Computed values

We ran HSE06+D3 on ZrGe2N4 (R-3m) and found that its unit cell volume (hexagonal axes) is 243.0 Å³, its number of atoms in the cell is 21 and its volume per atom is 11.57 Å³.
We ran PBE on Ba2SbTaO6 (P4/mmm) and found that its unit cell volume is 154.8 Å³ and its number of atoms in the cell is 10.
When HfSi2 (P6_222) is calculated with PET-MAD-S 1.6 (machine-learned potential), the unit cell volume (9 atoms) is 144.7 Å³.
We ran r²SCAN on Y2CF2 (P-3m1) and found that its unit cell volume is 73.50 Å³ and its number of formula units Z is 1.
When B2 TiRu (Pm-3m) is calculated with PBE, the unit cell volume is 29.30 Å³ and the number of atoms in the cell is 2.
We ran PBEsol on ZnIrBa2N (P4/mmm) and found that its unit cell volume (Z = 1) is 121.9 Å³ and its volume per atom is 24.38 Å³.
We ran r²SCAN on TbFe4C (P6/mmm) and found that its unit cell volume is 155.2 Å³, its number of formula units Z is 2 and its volume per atom is 12.93 Å³.
We ran r²SCAN on Tl4O4C (P-1) and found that its unit cell volume is 376.7 Å³, its number of formula units Z is 2 and its volume per atom is 20.93 Å³.